Computed values

[HISS] TiNbP2 [P-3m1]: lowest zone-center optical phonon frequency (negative if imaginary) = 225.2 cm^-1
[MACE-MPA-0 (machine-learned potential)] HfN3NbTi [No. 107]: lowest zone-center optical phonon frequency (negative if imaginary) = 92.50 cm^-1